Computed values

According to r2SCAN shifted to the HSE06 gap, LiDyP4O12 in C2/c (remark: 4f levels left out) has a direct absorption onset at α = 1 μm⁻¹ of 8.63 eV, a calculated E_onset − E_g of 0.53 eV, a direct absorption onset at α = 10 μm⁻¹ of 9.02 eV, an α_dir(589 nm) of 0.00 per μm and an ideal solar conversion efficiency of a 0.5 micron thick PV cell without phonon-assisted absorption of 0.0 %.